DFT results

According to HISS, ordered Sb₂Te₂Se₀.₅S₀.₅ (space group P2/m) has a calculated electronic band gap of 0.55 eV.